Calculated properties

r²SCAN predicts that MgHf2B6 (P6/mmm) has an electrical resistivity at 300 K of 9.1 μΩ·cm.
r²SCAN+rVV10 gives Ba₂InSe₅Y (Cmc2₁) (at 600 K) a median group velocity v_g of the heat carriers in the most thermally resistive direction of 1.3 km s⁻¹ and a median lifetime of phonons carrying heat along the worst-conducting direction of 8.7 ps.
r²SCAN predicts that HfO₁₂Sr₄Zr₃ (P-1) (at 300 K) has a cubic anharmonic force as a percentage of the harmonic force at classical thermal displacements of 14, a percent 4-phonon contribution to τ⁻¹ of heat-carrying phonons of 10 and a coherence contribution to lattice thermal conductivity in percent of 16.
r²SCAN+rVV10 gives BiIn₂Se₄ (P4/nnc) (at 300 K) a cubic anharmonic force as a percentage of the harmonic force at classical thermal displacements of 19, a percent 4-phonon contribution to τ⁻¹ of heat-carrying phonons of 11 and a coherence contribution to lattice thermal conductivity in percent of 7.